{"compound": "Li4Dy3HoTe8", "space_group": "R-3m", "method": "HSE", "remark": "4f levels left out", "theoretical band gap with SOC [eV]": 1.24}
{"compound": "LaPt4Ga", "space_group": "#65", "method": "r²SCAN", "theoretical band gap with SOC [eV]": 0.00}
{"compound": "Sc5Sn3Se", "space_group": "#193", "method": "r²SCAN", "theoretical band gap with SOC [eV]": 0.00}
{"compound": "BaLa2Ta2N6", "space_group": "#139", "method": "r²SCAN", "theoretical band gap with SOC [eV]": 0.00}
{"compound": "WIrZn", "space_group": "#129", "method": "r²SCAN", "theoretical band gap with SOC [eV]": 0.00}
{"compound": "Sn0.756Ge0.244", "space_group": "#227", "system": "substitutionally disordered alloy", "method": "HSE", "theoretical band gap with SOC [eV]": 0.00, "theoretical E_g bowing factor [eV]": 1.57}
{"compound": "Cu15Ta3Nb2S20", "space_group": "#111", "method": "r²SCAN", "theoretical band gap with SOC [eV]": 1.84}
{"compound": "Sc0.25Al0.75N", "space_group": "#186", "system": "substitutionally disordered alloy", "method": "HSE", "theoretical band gap with SOC [eV]": 4.92}
{"compound": "Ti2PtAl3", "space_group": "#65", "method": "r²SCAN", "theoretical band gap with SOC [eV]": 0.00}
{"compound": "CaY3Pt2", "space_group": "Pmc21", "method": "r²SCAN", "theoretical band gap with SOC [eV]": 0.00}
{"compound": "RhPtBi4", "space_group": "P21/c", "method": "r²SCAN+rVV10", "theoretical band gap with SOC [eV]": 0.00}
{"compound": "TiNb5Pt2", "space_group": "#115", "method": "r²SCAN", "theoretical band gap with SOC [eV]": 0.00}